Calculated properties

| compound | symmetry | case | method | remark | result |
|---|---|---|---|---|---|
| hexagonal Ru3Cr | #194 | - | r²SCAN | - | shear modulus of elasticity 147 GPa; Young modulus 368 GPa |
| PtCu3 | P63/mmc | (0001) surface, 4.2 Å film | MACE-MPA-0 (machine-learned potential) | - | E_surf 1.27 J/m2 |
| hexagonal Zr2Se | #194 | - | optB88-vdW | - | min. optical phonon freq. at Γ (imag. as negative) 82.01 cm⁻¹ |
| monoclinic LaP5 (lanthanum pentaphosphide) | #11 | - | r2SCAN + spin-orbit coupling | The undoped crystal's own electrons and holes change the coefficient by 10 μV/K or more up to 10¹⁸ per cm³ at 300 K, up to 10¹⁹ at 600 K and up to 10²⁰ at 900 K, and the second set's often at heavier doping and lower temperature too. Those values, of which some even have their sign reversed, hang on the gap, and on giving electrons and holes the same relaxation time. r2SCAN usually makes a gap too narrow. HSE06 gives these bands a gap of 0.61 eV | S_undoped(300 K) -21 μV K⁻¹; S_undoped(600 K) -43 μV K⁻¹; S_undoped(900 K) -42 μV K⁻¹ |
| orthorhombic KNaSiF6 (sodium potassium fluorosilicate) | #62 | - | HSE06 | - | high-frequency dielectric constant 1.79; optical index n 1.34; linear birefringence 0.004; reflectance R (hν < E_g) 0.021; electronic dipole polarizability 6.04 Å³ per formula unit |
| LaCu5Zn7 | Imm2 | - | r²SCAN | - | electric field gradient (EFG) V_zz at lanthanum nuclei 9.62 ×10²¹ V/m²; quadrupole asymmetry parameter for lanthanum 0.03; La quadrupolar coupling constant C_Q (absolute value) 47.9 MHz; highest ν_NQR(La) 10.3 MHz |
| monoclinic AgZr2Sc | #8 | - | r²SCAN | - | average QTAIM atomic volume of Sc 13.6 Å³; average QTAIM atomic volume of Zr 23.4 Å³; average QTAIM atomic volume of Ag 26.3 Å³ |
| hexagonal CuCo | #187 | under an applied pressure of 2 GPa | WC | - | net magnetization 0.77 μB/atom |
| InSb2S | P-1 | on the lattice of InSb2Se | PBEsol | doubtful | calculated energy band gap 0.43 eV |
| orthorhombic BiPtTe | #31 | - | PET-OMAD-S (machine-learned potential) | - | min. optical phonon freq. at Γ (imag. as negative) 45.62 cm⁻¹ |
| orthorhombic GaInS3 | #36 | - | rVV10 | - | formation energy per atom -0.73 eV per atom |
| tetragonal InZn4Pt3La2 | #115 | - | r²SCAN | - | 450 nm reflectance 43 %; 550 nm reflectance 52 %; 633 nm reflectance 60 %; 650 nm reflectance 61 % |
| Fm-3m platinum(111) contact on R-3c tellurium trioxide (11-20), fit 2 | - | - | r2SCAN+rVV10 with HSE06 band edges | this method failed a lab check: a barrier's change between two metals on one substrate | φ_Bn -0.0604 eV; φ_Bp 3.21 eV |
| Ca2TiSiO6 | Fm-3m | - | HSE06 | - | high-frequency dielectric constant 4.25; optical index n 2.06; linear birefringence 0.000; reflectance R (hν < E_g) 0.120; electronic dipole polarizability 12.6 Å³ per formula unit |
| tetragonal Rh4MnSr2Ge3 | #115 | - | r²SCAN | - | average QTAIM atomic volume of Sr 17.3 Å³; average QTAIM atomic volume of Mn 13.4 Å³; average QTAIM atomic volume of Rh 21.5 Å³; average QTAIM atomic volume of Ge 17.7 Å³ |
| orthorhombic FeHfAs(210) | #62 | - | r²SCAN | - | E_ads(F) from r2SCAN -2.125 eV |